Simulation summary

crystal, symmetry, case, method, paramagnetic bandgap E_g calculated with DMFT [eV], largest long-lived local moment along one axis in paramagnetic DMFT [Bohr magnetons], largest instantaneous local magnetic moment along one axis from DMFT [Bohr magnetons]
tetragonal MnB₂O₄, I4̄, "double counting: following, kelvin: 600", "PBEsol+DMFT at 600 K, paramagnetic", 6.2, 4.9, 4.88